{"compound": "tetragonal praseodymium oxytelluride (Pr2O2Te)", "space_group": "I4/mmm, #139", "system": "(103) facet, O termination above Pr2Te, from the bulk band edges", "method": "DFT-HSE06", "remark": "4f levels left out", "surface electron affinity χ [eV]": 2.2}
{"compound": "Cd2SnSiAs4", "space_group": "I-4", "system": "(001) surface, ending in half a plane of As over CdSn, from the bulk band edges", "method": "r²SCAN+rVV10", "surface electron affinity χ [eV]": 4.6}
{"compound": "(11-20)-oriented rhombohedral Sn3(PO4)F3 surface", "space_group": "R3, #146", "system": "Sn termination above F, from the bulk band edges", "method": "DFT-r2SCAN", "surface electron affinity χ [eV]": 2.2}
{"compound": "Cu3VTeS3", "space_group": "R3m", "system": "(0001) surface, ending in 3 Cu over 3 S, from the bulk band edges", "method": "DFT-HSE06", "surface electron affinity χ [eV]": 4.6}
{"compound": "Ge2SeTe", "system": "sheet", "method": "DFT-r2SCAN", "electron affinity χ [eV]": 3.7}
{"compound": "(10-11)-oriented wurtzite boron arsenide surface", "system": "B termination above As, from the bulk band edges", "method": "DFT-r2SCAN", "surface electron affinity χ [eV]": 3.4}
{"compound": "(100)-oriented cubic VIrGe surface", "space_group": "F-43m, #216", "system": "a half-occupied layer of Ir termination above VGe, from the bulk band edges", "method": "DFT-r2SCAN", "surface electron affinity χ [eV]": 4.2}
{"compound": "(001)-oriented orthorhombic silicon phosphide surface", "system": "P termination above 2 P, from the bulk band edges", "method": "r²SCAN+rVV10", "surface electron affinity χ [eV]": 4.1}